{"compound": "orthorhombic Ba₂Pt₄Zn₅", "space_group": "Fmmm", "method": "DFT-r2SCAN", "formation energy per atom [eV per atom]": -0.6}
{"compound": "hexagonal AlB₂", "space_group": "P6/mmm", "system": "(10-11) slab, 18.3 Å thick layer", "method": "DFT-r2SCAN", "avg. NN distance r_NN [Å]": 1.912, "distance between the top and bottom atomic planes of the slab [Å]": 16.60, "smallest interatomic separation [Å]": 1.704}
{"compound": "cubic ScCu₄Sn", "space_group": "F-43m", "system": "neutral V_Cu, Cu-rich", "method": "DFT-r2SCAN", "formation energy before relaxation [eV]": 0.50, "change in total magnetic moment [μ_B]": 0.0}
{"compound": "monoclinic Y₃GeO₅(OH)₃", "space_group": "P2₁/m", "method": "DFT-r2SCAN", "hull distance [meV atom⁻¹]": 0.0, "E_coh per atom [eV per atom]": 5.76, "calculated density [g cm⁻³]": 4.88}
{"compound": "MgSc2S4", "space_group": "Fd-3m", "system": "S vacancy, in the growth that favours it most", "method": "r²SCAN with HSE06 band edges", "remark": "further charges may be stable", "formation energy at the VBM for charge state +2 [eV]": -2.12, "formation energy at the VBM for charge state +1 [eV]": 0.20, "formation energy at the VBM for charge state 0 [eV]": 2.47}
{"compound": "non-crystalline ITZO (In:Zn:Sn = 61:30:9)", "method": "r²SCAN+rVV10", "remark": "a learned potential made the glass; this method failed its lab check; its conductivities tend to be low", "harmonic Allen-Feldman heat conductivity at 300 K [W/mK]": 0.803, "α(300 K) [mm²/s]": 0.314}
{"compound": "CsRb3Hf4Ge3O16", "space_group": "P1", "system": "(100) surface", "method": "DFT-r2SCAN", "remark": "perhaps lowered by a distortion", "γ_surf [J/m²]": 0.8}
{"compound": "NbOCl2", "space_group": "C2", "method": "r²SCAN+rVV10", "electron m* (∥ b) [m0]": 0.45, "electron effective mass m_e* at 5° from c [m0]": 1.8, "effective mass of conduction electrons along a direction inclined 5° to the reciprocal lattice vector a* [m0]": 11}
{"compound": "cubic CrIr₃", "space_group": "Pm-3m", "system": "+1.5% biaxial strain parallel to (110), zero out-of-plane strain", "method": "v2-sregTM", "electronic density of states near the Fermi level (within about 0.2 eV) [states/eV per atom]": 0.732, "Fermi velocity averaged over the Fermi surface [10⁵ m/s]": 5.454, "spin polarisation near the Fermi level [%]": 42.52, "maximum atom-resolved spin moment [μ_B]": 2.075}
{"compound": "monoclinic Bi₅SbS₄Te₅", "space_group": "Cm", "system": "freestanding sheet, 1 ML", "method": "rVV10", "formation energy per atom [eV per atom]": -0.2}
{"compound": "β-InSe", "space_group": "P63/mmc", "system": "I on Se's site, in the growth that favours it most", "method": "r²SCAN+rVV10 with HSE06 band edges", "remark": "further charges may be stable", "formation energy at the VBM for charge state +1 [eV]": 0.08, "formation energy at the VBM for charge state 0 [eV]": 1.26, "formation energy at the VBM for charge state -1 [eV]": 2.64}
{"compound": "ullmannite-type IrSbSe", "space_group": "P213", "system": "I on Se's site, in the growth that favours it most", "method": "r²SCAN with HSE06 band edges", "remark": "further charges may be stable", "formation energy with the Fermi level at midgap [eV]": 1.76}